Computed values

Q: What does hybrid DFT (HSE06) give for the Ti-Fe-Ir-Pt compound Ti8Fe6IrPt in I4/mmm, #139?
A: The density of electronic states g(E) within roughly 0.4 eV on either side of the Fermi level is 0.382 states/eV per atom.

Q: What does DFT (PBEsol) give for InSb (indium monoantimonide) in Cmcm, #63 (+1.2% (010) biaxial strain) (remark: doubtful: it relaxed to a cell whose proportions differ from the given one's by over 8%)?
A: The density of electronic states g(E) within roughly 0.4 eV on either side of the Fermi level is 0.385 states/eV per atom, the strain energy E_s is 2.557 meV per atom and the average in-plane stress (tensile positive) is 1.207 GPa.

Task: estimate the DFT (r2SCAN) result for the neutral point defect Vac_Bi in Ti-In-Bi compound Ti5InBi2 in C2/c, #15 (32-atom supercell).
Answer: density of electronic states g(E) within roughly 0.4 eV on either side of the Fermi level 0.978 states/eV per atom

Q: What does DFT-LDA give for the Ti-Co-Bi compound Ti4CoBi2 in I4/mcm, #140?
A: The density of electronic states g(E) within roughly 0.4 eV on either side of the Fermi level is 1.005 states/eV per atom.

Task: estimate the SOGGA result for molybdenum carbide (Mo4C3) in R-3m, #166.
Answer: density of electronic states g(E) within roughly 0.4 eV on either side of the Fermi level 0.564 states/eV per atom

Task: estimate the BEEF-vdW result for the Sr-Pd-In compound SrPdIn in P-6m2, #187.
Answer: density of electronic states g(E) within roughly 0.4 eV on either side of the Fermi level 0.631 states/eV per atom

Q: What does DFT (PBEsol) give for ReTe2 in Pa-3?
A: The density of electronic states g(E) within roughly 0.4 eV on either side of the Fermi level is 1.023 states/eV per atom.

Q: What does DFT (PBEsol) give for Hf2Mo2C3Si in P3m1, #156?
A: The density of electronic states g(E) within roughly 0.4 eV on either side of the Fermi level is 0.429 states/eV per atom.

Q: What does DFT (r2SCAN) give for Pd3Ni3Ag2AuSn6 in R3?
A: The density of electronic states g(E) within roughly 0.4 eV on either side of the Fermi level is 0.334 states/eV per atom.

Task: estimate the optB88-vdW result for tantalum cobalt selenide (TaCoSe5) in Cmcm, #63.
Answer: density of electronic states g(E) within roughly 0.4 eV on either side of the Fermi level 0.655 states/eV per atom

Task: estimate the rVV10 result for VPt3Se4Te4 in P3m1 (spins alternating (0001) planes).
Answer: density of electronic states g(E) within roughly 0.4 eV on either side of the Fermi level 0.486 states/eV per atom, maximum spin magnetic moment on a single atom 1.631 μB and relative energy vs. FM start 1.24 meV per V atom

Task: estimate the DFT (r2SCAN) result for the Sc-Zr-Ti-Co compound Sc3Zr2TiCo6 in Cmmm, #65 (+1.2% (001) biaxial strain) (remark: doubtful).
Answer: density of electronic states g(E) within roughly 0.4 eV on either side of the Fermi level 0.419 states/eV per atom, spin polarization around the Fermi energy 47.32 %, maximum spin magnetic moment on a single atom 1.311 μB, strain energy E_s 3.550 meV per atom and average in-plane stress (tensile positive) 2.995 GPa

Q: What does hybrid DFT (HSE06) give for the point defect La_U in uranium copper silicide (UCu2Si2) in I4/mmm, #139 (1-in-5 replacement)?
A: The density of electronic states g(E) within roughly 0.4 eV on either side of the Fermi level is 0.275 states/eV per atom, the spin polarization around the Fermi energy is 37.12 %, the net spin magnetisation per cell is 10.91 μB and the maximum spin magnetic moment on a single atom is 2.462 μB.

Task: estimate the DFT-LDA result for the neutral point defect Cu_Co in copper cobalt nickel sulfide (CuCo3Ni2S8) in R3m, #160 (28-atom supercell).
Answer: density of electronic states g(E) within roughly 0.4 eV on either side of the Fermi level 0.591 states/eV per atom

Task: estimate the DFT-LDA result for the Fe-Pd compound Fe3Pd5 in Cmmm, #65 (magnetic ordering: ferromagnetic).
Answer: density of electronic states g(E) within roughly 0.4 eV on either side of the Fermi level 0.988 states/eV per atom, spin polarization around the Fermi energy -59.80 % and maximum spin magnetic moment on a single atom 3.001 μB

Task: estimate the HSE12s result for Ca3Au2Zn2Sb4 in P-3m1.
Answer: density of electronic states g(E) within roughly 0.4 eV on either side of the Fermi level 0.094 states/eV per atom

Task: estimate the HISS result for the Pd-Au-Ag compound PdAuAg6 in P-6m2, #187.
Answer: density of electronic states g(E) within roughly 0.4 eV on either side of the Fermi level 0.227 states/eV per atom

Task: estimate the hybrid DFT (HSE06) result for lanthanum zirconium scandium silicide (LaZrScSi) in C2/m, #12 (2:2 superlattice).
Answer: density of electronic states g(E) within roughly 0.4 eV on either side of the Fermi level 0.879 states/eV per atom

Q: What does BEEF-vdW give for W2CrTe4Se2 in P3m1, #156 (magnetic ordering: ferromagnetic)?
A: The density of electronic states g(E) within roughly 0.4 eV on either side of the Fermi level is 0.375 states/eV per atom, the spin polarization around the Fermi energy is 40.15 % and the maximum spin magnetic moment on a single atom is 2.484 μB.

Task: estimate the DFT-LDA result for WC-type molybdenum mononitride in P-6m2, #187.
Answer: density of electronic states g(E) within roughly 0.4 eV on either side of the Fermi level 0.550 states/eV per atom

Q: What does LDA+U give for yttrium copper oxide (Y4CuO7) in C2/m, #12?
A: The density of electronic states g(E) within roughly 0.4 eV on either side of the Fermi level is 0.067 states/eV per atom.